Simulation summary

crystal  space group  case  theory  result  measured
α-V₂O₅  Pmmn  at 300 K  r2SCAN+rVV10  phonon thermal conductivity along the a axis 11 W/(m·K); lattice thermal conductivity along the b axis 6.2 W/(m·K); c-axis lattice thermal conductivity 3.7 W/(m·K)  thermal conductivity 4.4 W/(m K) (298 K)
Ca2Mo3O8  P-1  at 600 K  r2SCAN+U  lattice component of thermal conductivity (κl) 3.8 W/(m·K); lattice thermal conductivity without isotope scattering 3.9 W/(m·K); κph with boundary scattering for 100 nm grains 3.0 W/(m·K); phonon thermal diffusivity Dph 1.3 mm²/s; isochoric heat capacity per unit volume 2.87 MJ/(m³ K); heat-capacity-weighted anharmonic linewidth (% of frequency) 3.5  -
orthorhombic Al₂GeO₅  Cmcm  at 600 K  r2SCAN  phonon thermal conductivity along the a axis 5.4 W/(m·K); lattice thermal conductivity along the b axis 5.3 W/(m·K); c-axis lattice thermal conductivity 5.4 W/(m·K)  -
monoclinic Ga₃AsTeSe₂  Cm  at 600 K  r2SCAN+rVV10  phonon thermal conductivity along the a axis 2.8 W/(m·K); lattice thermal conductivity along the b axis 3.8 W/(m·K); c-axis lattice thermal conductivity 2.7 W/(m·K)  -
CaMnOS  Cmc21  at 300 K  r2SCAN  phonon thermal conductivity along the a axis 6.6 W/(m·K); lattice thermal conductivity along the b axis 4.1 W/(m·K); c-axis lattice thermal conductivity 3.7 W/(m·K)  -
rhombohedral LaMo₃(BO₃)₄  R32  at 600 K  r2SCAN+U  phonon thermal conductivity along the a axis 1.8 W/(m·K); lattice thermal conductivity along the b axis 1.8 W/(m·K); c-axis lattice thermal conductivity 1.7 W/(m·K)  -
RbVP2S7  C2  at 300 K  r2SCAN+rVV10  phonon thermal conductivity along the a axis 1.3 W/(m·K); lattice thermal conductivity along the b axis 0.74 W/(m·K); c-axis lattice thermal conductivity 0.47 W/(m·K)  -
CsHoZnSe3  Cmcm  at 300 K  r2SCAN+rVV10  phonon thermal conductivity along the a axis 2.7 W/(m·K); lattice thermal conductivity along the b axis 0.70 W/(m·K); c-axis lattice thermal conductivity 1.5 W/(m·K)  -